DFT results

1. MgNaSb (001) in P4/nmm, #129: r2SCAN+rVV10 valence band maximum below the vacuum level 3.3 eV
2. C5H16Cl2MgO9P2 (001) in P-1, #2, outermost layer H, subsurface a half-occupied layer of H and H, from the bulk band edges: r2SCAN+rVV10 valence band maximum below the vacuum level 6.6 eV
3. Ca5Cu6O12 (001) in P2/c, #13, outermost layer Cu, subsurface O and Ca, from the bulk band edges: DFT-r2SCAN valence band maximum below the vacuum level 4.0 eV
4. ordered AgGa0.5Al0.5Te2 (101) in I-4, #82, outermost layer Ag, subsurface Te, Ag, Te and Al, from the bulk band edges: DFT-HSE06 valence band maximum below the vacuum level 5.4 eV